| compound | symmetry | system | functional | remark | formation energy with Fermi level in mid gap [eV] |
|---|---|---|---|---|---|
| beta-Ca2SiO4 | - | As incorporated on the Si sublattice (As_Si), optimal growth conditions for forming the defect | r²SCAN with HSE06 band edges | - | 0.82 |
| AlCd2AgTe4 | I-42m, tetragonal | Mg incorporated on the Al sublattice (Mg_Al), optimal growth conditions for forming the defect | r²SCAN+rVV10 with HSE06 band edges | - | 0.23 |
| BeSiP2 | I-42d | O on P's site, in the growth that favours it most | r²SCAN with HSE06 band edges | - | 2.76 |
| β-Ge3N4 | P63/m, hexagonal | native Ge interstitial (Ge_i), in equilibrium with the competing phases the host would decompose into | r²SCAN with HSE06 band edges | further charges may be stable | 2.99 |
| LiAsF6 | R-3, rhombohedral | Ge incorporated on the As sublattice (Ge_As), optimal growth conditions for forming the defect | r²SCAN with HSE06 band edges | further charges may be stable | 0.05 |
| Mg2PN3 | Cmc21 | interstitial N, in the growth that favours it most | r²SCAN with HSE06 band edges | - | 4.53 |
| Bi2Te3 | C2/m | interstitial Bi, in the growth that favours it most | r²SCAN+rVV10 with HSE06 band edges | further charges may be stable; From another starting structure this defect rearranged the whole cell, so a lower form exists, its energies are upper limits, and its levels may be wrong | 0.60 |
| PdZnSr3O6 | R-3c, rhombohedral | H interstitial (H_i), optimal growth conditions for forming the defect | r²SCAN with HSE06 band edges | - | 1.16 |
| AlCdCuTe3 | Cm, monoclinic | vanadium incorporated on the Cu sublattice, optimal growth conditions for forming the defect | r²SCAN+rVV10 with HSE06 band edges | - | 1.82 |
| BiTeI | P21/m, monoclinic | Bi-on-Te antisite defect (Bi_Te), in equilibrium with the competing phases the host would decompose into | r²SCAN+rVV10 with HSE06 band edges | further charges may be stable | 0.70 |
| β-B2O3 | - | C incorporated on the O sublattice (C_O), 8b position, fractional coordinates 0.21, 0.13, 0.35, optimal growth conditions for forming the defect | r²SCAN with HSE06 band edges | further charges may be stable | 1.88 |
| BeKPO4 | Pna21, orthorhombic | C incorporated on the O sublattice (C_O), 4a position (0.01, 0.59, 0.01), optimal growth conditions for forming this defect | r²SCAN with HSE06 band edges | - | 4.22 |
| ordered Cd0.5Zn0.5Se | Pmn21, orthorhombic | Zn-on-Cd antisite defect (Zn_Cd), optimal growth conditions for forming the defect | r²SCAN+rVV10 with HSE06 band edges | - | 0.00 |
| MgZnSeS | P3m1 | F on S's site, in the growth that favours it most | r²SCAN with HSE06 band edges | - | 1.03 |
| TiMg3BaN4 | Cm, monoclinic | Ba vacancy (V_Ba), optimal growth conditions for forming the defect | r²SCAN with HSE06 band edges | - | 2.45 |
| CaSrSi | Pnma, orthorhombic | La incorporated on the Ca sublattice (La_Ca), optimal growth conditions for forming the defect | r²SCAN with HSE06 band edges | further charges may be stable | -0.11 |
| BaSb2O6 | P-31m | Mo on Sb's site, in the growth that favours it most | r²SCAN with HSE06 band edges | - | 0.49 |
| HgCu2SiS4 | Pmn21, orthorhombic | Hg-on-Cu antisite defect (Hg_Cu), optimal growth conditions for forming the defect | r²SCAN with HSE06 band edges | further charges may be stable | 0.63 |
| 1T-ZrS2 | - | Ta incorporated on the Zr sublattice (Ta_Zr), optimal growth conditions for forming the defect | r²SCAN+rVV10 with HSE06 band edges | further charges may be stable | 0.09 |
| alpha-ZnP2 | - | N incorporated on the P sublattice (N_P), 8b position, fractional coordinates 0.01, 0.02, 0.37, optimal growth conditions for forming the defect | r²SCAN with HSE06 band edges | - | 1.70 |
| ordered MgSe0.75S0.25 | Pmn21, orthorhombic | Er incorporated on the Mg sublattice (Er_Mg), 4b position, fractional coordinates 0.24, 0.67, 0.0, optimal growth conditions for forming the defect | r²SCAN+rVV10 with HSE06 band edges | further charges may be stable | 0.10 |
| Zn2TeSe | P3m1 | Se on Zn's site, site 1b at 1/3 2/3 0.47, in the growth that favours it most | r²SCAN+rVV10 with HSE06 band edges | further charges may be stable | 2.46 |
| Ga2SiSe | I-42d, tetragonal | F incorporated on the Se sublattice (F_Se), optimal growth conditions for forming the defect | r²SCAN with HSE06 band edges | - | 2.11 |
| ZnYPO | R-3m, rhombohedral | H interstitial (H_i), optimal growth conditions for forming the defect | r²SCAN with HSE06 band edges | - | 0.76 |